Computed values

Calculations on Cu15AgP16N32 (I-4) with r2SCANh yield a heat of formation of -0.30 eV atom⁻¹.
Calculations on ThCs3I7 (Cm) with r2SCAN+rVV10 yield an energy above the ground-state hull of 83 meV/atom, an atomisation energy per atom of 3.30 eV atom⁻¹, a calculated density of 4.41 g/cm^3 and a formation energy with SOC of -1.572 eV atom⁻¹.
Calculations on AlZnCu4Hf2 (P-3m1) with r2SCAN meta-GGA yield a magnitude of C_Q(Zn) of 29.3 MHz, a highest Zn NQR frequency of 8.78 MHz, an EFG V_zz (Al) of 2.35 ×10²¹ V/m², an EFG asymmetry parameter η at the Al site of 0.00, a magnitude of C_Q(Al) of 8.32 MHz and a highest Al NQR frequency of 2.50 MHz.
With HSE06 + spin-orbit coupling, we obtain for hole transport in tetragonal silver tetraiodocadmate (I-42m) a peak relaxation-time-normalized power factor at 300 K of 7.4 ×10¹⁰ W/(m K² s), a peak relaxation-time-normalized power factor at 600 K of 21 ×10¹⁰ W/(m K² s) and a peak relaxation-time-normalized power factor at 900 K of 36 ×10¹⁰ W/(m K² s).
Calculations on BeZn3S4 (R3m) with r2SCANh yield a heat of formation of -1.04 eV atom⁻¹.
With r2SCAN meta-GGA, we obtain for Al5Ga4Zn2 (P-1) a shear modulus of 17.8 GPa, a Young's modulus of 49.2 GPa, a Poisson's ratio ν of 0.38, a calculated density of 4.91 g/cm^3, a hydrostatic bulk modulus of 67.9 GPa and a universal elastic anisotropy (A_U) of 1.5.
With OFR2, we obtain for SnSr4As (Cmcm) a theoretical E_gap of 0.00 eV.
With r2SCAN+rVV10, we obtain for Bi2HfCs2 (Ibam) a m*_DOS (electrons) of 3.8 m_0, a CB effective density of states at 300 K of 1.9e+20 cm^-3, an energy separation to the next conduction band of 0.12 eV, a hole effective mass of 0.38 m_0, a density-of-states mass m_d* for holes of 0.66 m_0 and a N_V (300 K) of 1.3e+19 cm^-3.
With r2SCAN meta-GGA, we obtain for RhFeF (P2/m) an EFG V_zz (Fe) of -4.84 ×10²¹ V/m², an EFG asymmetry parameter η at the Fe site of 0.03, an EFG V_zz (Rh) of 7.10 ×10²¹ V/m² and an EFG asymmetry parameter η at the Rh site of 0.03.
Calculations on Li_Mg in CaIrO3-type magnesium metagermanate with DD-RSH-CAM (remark: further charges may be stable) yield an acceptor ionization energy (0/-) of 1.92 eV and a (0/-) CTL below the CBM of 4.32 eV.
Calculations on Al3AgSr (Cmcm) with r2SCAN meta-GGA yield a L* (CIELAB colour) of 79, a CIELAB a* of 0.00, a CIELAB yellow-blue coordinate b* of 5 and a C* (CIELAB color) of 5.
With r2SCAN+U+rVV10, we obtain for RbK2Cu2Cl6 (C2/m) a Cu 3d contribution to N(E_F) in states per eV per Cu atom of 1.40 and a Cl 3p contribution to N(E_F) in states per eV per Cl atom of 0.28.
Calculations on amorphous Si86Sr8Al6 oxide with r2SCAN+rVV10 (remark: a learned potential made the glass; the cells have voids; this method failed its lab check; its conductivities tend to be low) yield an Allen–Feldman thermal conductivity κ_AF at T = 600 K of 1.10 W/m·K.
Calculations on LiDyS2 (R-3m) with r2SCAN meta-GGA yield a highest LO frequency of the IR-active modes of 359 cm-1.
Calculations on Rh2BaSi9 (C2/c) with r2SCAN + spin-orbit coupling (remark: The undoped crystal's own electrons and holes change the coefficient by 10 μV/K or more up to 10¹⁹ per cm³ at 300 K, up to 10²⁰ at 600 K and up to 10²⁰ at 900 K, and the second set's often at heavier doping and lower temperature too. Those values hang on the gap, and on giving electrons and holes the same relaxation time. HSE06 gives these bands a gap of 0.33 eV) yield an intrinsic thermopower along the third most conductive direction at 300 K of 87 μV/K, an intrinsic thermopower along the third most conductive direction at 600 K of -1 μV/K and an intrinsic thermopower along the third most conductive direction at 900 K of -28 μV/K.
Calculations on AlCu4Sr2Ge3 (P-4m2) with r2SCAN meta-GGA yield an EFG V_zz (Sr) of 2.39 ×10²¹ V/m², an EFG asymmetry parameter η at the Sr site of 0.81, a magnitude of C_Q(Sr) of 17.7 MHz, a highest Sr NQR frequency of 2.78 MHz, an EFG V_zz (Al) of -2.29 ×10²¹ V/m² and an EFG asymmetry parameter η at the Al site of 0.00.
With PBEsol+DMFT, we obtain for Mn2FeIn3 (P4/mmm) a largest lasting magnetic moment of any d shell in the paramagnetic regime of 3.158 μ_B and a largest instantaneous d-shell moment m_inst of 3.380 μ_B.
With r2SCAN meta-GGA, we obtain for In3Ir2RhY3 (P-62m) an yttrium 4d occupation number per atom of 2.0, a barycentre of the filled part of the Y 4d band referenced to the Fermi energy of -2.56 eV, a rhodium 4d occupation number per atom of 8.5, a barycentre of the filled part of the Rh 4d band referenced to the Fermi energy of -2.25 eV, an iridium 5d occupation number per atom of 8.2 and a barycentre of the filled part of the Ir 5d band referenced to the Fermi energy of -2.33 eV.
With r2SCAN meta-GGA, we obtain for In4CuTi5 (P4/mmm) a mean Bader effective charge Q_B of Ti of 0.93 e, a mean Bader effective charge Q_B of Cu of -1.28 e and a mean Bader effective charge Q_B of In of -0.85 e.
With r2SCAN meta-GGA, we obtain for the Rh2Si/Si(001) interface, with segregated C an interfacial energy of 0.57 J m⁻².
With HSE06 + spin-orbit coupling, we obtain for hole transport in ADP (monoammonium phosphate) (I-42d) (remark: The holes are so heavy that they may hop rather than move in bands, which the calculation assumes) a peak relaxation-time-normalized power factor at 300 K of 12 ×10¹⁰ W/(m K² s), a peak relaxation-time-normalized power factor at 600 K of 12 ×10¹⁰ W/(m K² s) and a peak relaxation-time-normalized power factor at 900 K of 11 ×10¹⁰ W/(m K² s).
With HSE06 hybrid DFT, we obtain for IrAgNaCl6 (P-31c) a theoretical lowest direct bandgap of 0.85 eV.
Calculations on Li3FrS2 (P-3m1) with DFT (PBEsol) yield a lowest ω_opt(Γ) (< 0 if imaginary) of -68.67 cm-1, a direction-averaged optical dielectric constant of 3.080, a directionally averaged long-wavelength refractive index of 1.755 and a birefringence Δn (n_e − n_o) of -0.065.
Calculations on InSr3O (Pm-3m) with DFT (PBEsol) yield a lowest ω_opt(Γ) (< 0 if imaginary) of 84.26 cm-1, a total EPC strength λ of 0.504 and an electron mean free path at 300 K of 3.416 nm.
With r2SCAN+D3(BJ), we obtain for S_I in InTeI (C2/m) (1 in 12) a theoretical widest band gap in the vicinity of the Fermi level of 1.115 eV and a theoretical electronic gap between occupied and empty levels of 0.327 eV.
Calculations on SmMgPd (P-62m) with r2SCAN meta-GGA yield a mean Bader effective charge Q_B of Sm of 1.34 e, a mean Bader effective charge Q_B of Mg of 1.30 e and a mean Bader effective charge Q_B of Pd of -2.64 e.
With r2SCAN meta-GGA, we obtain for CoFe4Cr (P4/mmm) a Cr atomic magnetic moment μ(Cr) of -1.15 μ_B and a Co atomic magnetic moment μ(Co) of 1.96 μ_B.
With DFT-LDA, we obtain for Sn3Pb3Se4Te2 (C2/m) (+6.75% shear strain between [010] and [001]) a theoretical E_gap of 0.00 eV.
With r2SCAN meta-GGA, we obtain for Mo2Nb4Ti3 (C2/m) a shear modulus of 36.5 GPa, a Young's modulus of 102 GPa, a Poisson's ratio ν of 0.40, a calculated density of 7.66 g/cm^3, a hydrostatic bulk modulus of 162 GPa and a universal elastic anisotropy (A_U) of 1.0.
With r2SCAN meta-GGA, we obtain for Cu2SiSe2S (Cmc21) (at 300 K) an ω at 50% κ_ph accumulation (100 nm grains) of 41 cm-1 and an ω at 90% κ_ph accumulation (100 nm grains) of 90 cm-1.
Calculations on MnAs2O6 (P-31m) with r2SCAN meta-GGA (remark: with a gain too small to trust) yield a twist rate of the spin spiral of 520 ° per nm, a spin-spiral period of 7 Å and a deviation from collinearity of the nearest mutually rotated spins in the spin spiral of 68 deg.
Calculations on Mn2Ni3Ga (P-3m1) with r2SCAN meta-GGA yield a gallium 4p occupation number per atom of 2.9 and a barycentre of the filled part of the Ga 4p band referenced to the Fermi energy of -4.20 eV.